PBE predicts that Pr$_{2}$Co$_{9}$Ge$_{3}$ [C2/c] has a cell volume V (56 atoms) of 807.0 Å³.